Simulation summary

We ran r²SCAN on InPtMg6 (R-3m, #166) and found that its closest Mg–Pt contact distance is 2.75 Å, its shortest Mg–Mg bond length is 2.78 Å and its closest Mg–In contact distance is 3.00 Å.
We ran r²SCAN on ZrAs2 (Pnma) and found that its shortest As–As bond length is 2.57 Å and its closest Zr–As contact distance is 2.79 Å.
When PaTl2LiTe4 (P2/m, #10) is calculated with r²SCAN+rVV10, the closest Pa–Te contact distance is 2.92 Å, the closest Li–Te contact distance is 2.99 Å and the closest Tl–Te contact distance is 3.38 Å.
When Ir6RuFe2 (P-1, #2) is calculated with r²SCAN, the closest Fe–Ir contact distance is 2.64 Å, the shortest Ir–Ir bond length is 2.65 Å and the closest Fe–Ru contact distance is 2.67 Å.
We ran r²SCAN on Pa2AgCeO8 (F222, #22) and found that its closest Pa–O contact distance is 2.19 Å, its closest Ag–O contact distance is 2.21 Å and its closest Ce–O contact distance is 2.30 Å.
We ran r²SCAN on Mg2BaP2 (I4/mmm, #139) and found that its closest Mg–P contact distance is 2.58 Å and its closest Ba–P contact distance is 3.54 Å.
We ran r²SCAN+rVV10 on V2CuF12 (P-1, #2) and found that its closest V–F contact distance is 1.71 Å and its closest Cu–F contact distance is 1.90 Å.
When TaMnRa2O6 (I4/mmm, #139) is calculated with r²SCAN+U, the closest Mn–O contact distance is 1.96 Å, the closest Ta–O contact distance is 1.97 Å and the closest Ra–O contact distance is 2.83 Å.
When Y8GeAs3Se4 (R-3m, #166) is calculated with r²SCAN, the closest Y–Ge contact distance is 2.84 Å, the closest Y–As contact distance is 2.86 Å and the closest Y–Se contact distance is 2.95 Å.
We ran r²SCAN on Zn2AlAsO6 (C2/c) and found that its closest As–O contact distance is 1.77 Å, its closest Al–O contact distance is 1.86 Å and its closest Zn–O contact distance is 1.92 Å.
We ran r²SCAN+rVV10 on Tl3LaNd2Te6 (C2/m) and found that its closest Nd–Te contact distance is 3.18 Å, its closest La–Te contact distance is 3.22 Å and its closest Tl–Te contact distance is 3.43 Å.
We ran r²SCAN+rVV10 on Y6GeSb3Se2 (C2/m, #12) and found that its closest Y–Ge contact distance is 2.90 Å, its closest Y–Se contact distance is 2.97 Å and its closest Y–Sb contact distance is 3.02 Å.
We ran r²SCAN+U on AgNi(O2)2 (P-1) and found that its shortest O–O bond length is 1.43 Å, its closest Ni–O contact distance is 2.02 Å and its closest Ag–O contact distance is 2.17 Å.
When SnRh4Y (F-43m, #216) is calculated with r²SCAN, the shortest Rh–Rh bond length is 2.60 Å, the closest Rh–Sn contact distance is 3.07 Å and the closest Y–Rh contact distance is 3.08 Å.
We ran r²SCAN on NaAg2RhF6 (R-3) and found that its closest Rh–F contact distance is 1.98 Å, its closest Na–F contact distance is 2.24 Å and its closest Ag–F contact distance is 2.36 Å.
When Sc5Y2 (C2/m, #12) is calculated with r²SCAN, the closest Y–Sc contact distance is 3.31 Å and the shortest Sc–Sc bond length is 3.34 Å.